DFT results

TaPt₂ (Immm, No. 71) by DFT-r2SCAN -> cell volume V (6 atoms) 94.79 Å³, volume per atom 15.80 Å³
SrSbO2Cl (Cmcm) by DFT-r2SCAN -> conventional cell volume 376.3 Å³, number of formula units Z 4
Cs2RbLaF6 (P21/c) by DFT-r2SCAN -> unit cell volume (20 atoms) 479.6 Å³, volume per atom 23.98 Å³
MgTcF₆ (R3̄, No. 148) by PET-MAD-S 1.6 (machine-learned potential) -> conventional cell volume (hexagonal axes, Z = 3) 303.2 Å³
YSc₄Ru₅ (P4/mmm, No. 123) by DFT-PBEsol -> unit-cell volume (Z = 1) 164.7 Å³, volume per atom 16.47 Å³
Zn₃TeO₆ (zinc orthotellurate) (R3, No. 146) by SevenNet-l3i5 (machine-learned potential) -> conventional cell volume (hexagonal axes, Z = 3) 337.6 Å³
Y₂TiSiO₇ (Cm, No. 8) by DFT-r2SCAN -> volume of the unit cell (22 atoms) 305.2 Å³
Nb2O5 (Cmmm) by PET-OMAD-S (machine-learned potential) -> volume of the conventional unit cell 192.7 Å³, number of atoms in the cell 14